Task: estimate the DFT-r2SCAN result for TbPtAl (space group Pnma).
Answer: CIELAB lightness L* 77, colour parameter a* 5, CIELAB b* (+ yellow, − blue) 1 and C* (CIELAB color) 5

Task: estimate the r²SCAN+rVV10 result for Y5SnSe5 (space group C2/m).
Answer: CIELAB lightness L* 57, colour parameter a* 5, CIELAB b* (+ yellow, − blue) -1 and C* (CIELAB color) 5

Q: What does DFT-r2SCAN give for ScNiGa3 (space group Pnma)?
A: The CIELAB lightness L* is 76, the colour parameter a* is 4, the CIELAB b* (+ yellow, − blue) is -4 and the C* (CIELAB color) is 5.

Task: estimate the DFT-r2SCAN result for Nb2Pd9Sb (space group P4/mmm).
Answer: CIELAB lightness L* 82, colour parameter a* 1, CIELAB b* (+ yellow, − blue) 3 and C* (CIELAB color) 3

Task: estimate the r²SCAN+rVV10 result for Ba2AuAl (space group R3m).
Answer: CIELAB lightness L* 80, colour parameter a* -1, CIELAB b* (+ yellow, − blue) 8 and C* (CIELAB color) 8

Q: What does r²SCAN+rVV10 give for K3AuI (space group P21/m)?
A: The CIELAB lightness L* is 53, the colour parameter a* is -11, the CIELAB b* (+ yellow, − blue) is 11 and the C* (CIELAB color) is 16.

Task: estimate the DFT-r2SCAN result for ordered MgIn1.75Ga0.25 (space group P-1).
Answer: CIELAB lightness L* 95, colour parameter a* 0.00, CIELAB b* (+ yellow, − blue) 0.00 and C* (CIELAB color) 1

Task: estimate the DFT-r2SCAN result for Ti5Ru4Au (space group P4/mmm).
Answer: CIELAB lightness L* 80, colour parameter a* 1, CIELAB b* (+ yellow, − blue) -2 and C* (CIELAB color) 2

Task: estimate the r²SCAN+rVV10 result for pyrite-type PtBi2 (space group Pa-3).
Answer: CIELAB lightness L* 84, colour parameter a* 0.00, CIELAB b* (+ yellow, − blue) -2 and C* (CIELAB color) 2